Computed values

| compound | symmetry | system | functional | result |
|---|---|---|---|---|
| VPd6In | P4/mmm | - | GGA-PBEsol | atomic volume 14.8 Å³ per atom |
| Zr3NiPt2Ga2Al | #38 | - | r2SCAN meta-GGA | density of states at the Fermi energy including spin-orbit interaction 0.23 per eV per atom |
| SrGa2Se2S2 | #66 | p-type transport | HSE06+SOC | absolute Seebeck coefficient S(T = 900 K) at doping level N = 1e+18 cm⁻³ 696 uV/K; absolute Seebeck coefficient S(T = 900 K) at doping level N = 1e+19 cm⁻³ 498 uV/K; absolute Seebeck coefficient S(T = 900 K) at doping level N = 1e+20 cm⁻³ 301 uV/K; absolute Seebeck coefficient S(T = 900 K) at doping level N = 1e+21 cm⁻³ 125 uV/K |
| LiGe3SbTe5 | Cm | (101) surface | r2SCAN meta-GGA | specific surface energy 0.25 J m-2 |
| C12H8N2NaO8P | #2 | - | r2SCAN+rVV10 | sodium electric field gradient (V_zz) 1.34 ×10²¹ V/m²; electric field gradient asymmetry η at the sodium nucleus 0.99; absolute value of eQV_zz/h at the sodium nucleus 3.37 MHz; position of the highest-frequency peak in the sodium NQR spectrum 1.94 MHz; phosphorus electric field gradient (V_zz) -8.78 ×10²¹ V/m²; electric field gradient asymmetry η at the phosphorus nucleus 0.26 |
| HfTi2Ni3PdAs4 | #6 | - | r2SCAN meta-GGA | occupation n_4d per Pd atom 9.1; band center ε_4d − E_F of occupied Pd states -4.18 eV; occupation n_4s per As atom 1.6; band center ε_4s − E_F of occupied As states -12.32 eV; occupation n_4p per As atom 3.8; band center ε_4p − E_F of occupied As states -4.50 eV |
| Te3Cl2 | #14 | neutral Va_Cl, site 4e at 0.22 0.51 0.67, Cl-rich | r2SCAN+rVV10 | formation energy before geometry optimization 2.27 eV; ΔM_tot 1 μB |
| Sc3Ru4Zn5 | #164 | - | r2SCAN meta-GGA | calculated energy band gap 0.00 eV |
| Cs2MgTe2 | #72 | (010) surface | r2SCAN+rVV10 | surface ionization potential 3.64 eV |
| Th5AuSiAs3 | Imm2 | (011) surface | r2SCAN+rVV10 | specific surface energy 1.39 J m-2 |
| MnCN2 | #166 | - | r2SCAN and HSE06 | clamped-ion dielectric permittivity ε(∞) 4.39; ionic dielectric constant 7.05; optical index n 2.10; optical anisotropy Δn 0.740; normal-incidence reflectivity from ε_∞ 0.125; α_el 5.77 Å³ per formula unit |
| MnCo4Al5 | #123 | - | r2SCAN meta-GGA | average on-site IFC (Mn) 159 N/m; average on-site IFC (Co) 191 N/m; average on-site IFC (Al) 176 N/m |